Calculated properties

Crystal	Symmetry	Method	Formation energy [eV atom⁻¹]
orthorhombic KSi$_{2}$N$_{3}$	Cmc2$_{1}$, no. 36	DFT-r2SCAN	-1.1